{"compound": "Co1 Ru7", "space_group": "Fm-3m", "method": "LDA", "unit cell volume [Å³]": 409.5, "number of formula units Z": 4}
{"compound": "Y3Sc2Al5B20", "space_group": "C2/m", "method": "r2SCAN", "unit cell volume (120 atoms) [Å³]": 1183}
{"compound": "Pt35SnS36", "space_group": "Pmmm", "method": "r²SCANh", "unit cell volume (Z = 1) [Å³]": 1349, "volume per atom [Å³]": 18.73}
{"compound": "Fe1 W3", "space_group": "Fm-3m", "method": "AM05", "remark": "not the ground state", "unit cell volume [Å³]": 232.4, "number of atoms in the cell": 16}